| Crystal | Space group | Functional | Remark | Result |
|---|---|---|---|---|
| Gd4GaSbS9 | Aea2 | HSE06+D3 | in its own antiferromagnetic order | total magnetic moment per formula unit 0.00 Bohr magnetons |
| GeLa2Zn3 | No. 25 | r2SCAN | - | magnetic moment 0.94 μB/formula unit |
| scheelite-type O4RbRu | - | r2SCAN | - | total magnetization 0.00 μB per formula unit |
| FNbO5U | No. 2 | r2SCAN+rVV10 | - | magnetic moment 0.00 μB/formula unit |